DFT-r2SCAN gives orthorhombic SnMg2K4Ge (Amm2, orthorhombic) an electron effective mass m* of 0.19 m₀.

r2SCAN+rVV10 predicts that C6H17BClN (P21) has an electron effective mass m* of 1.10 m₀.

r2SCAN+rVV10 predicts that monoclinic ErIBr2 (C2/m, monoclinic) has an electron effective mass m* of 0.82 m₀.

DFT-r2SCAN predicts that triclinic CuLiSiS3 (P1, triclinic) (2/2 superlattice) (remark: doubtful) has an electron effective mass m* of 0.38 m₀.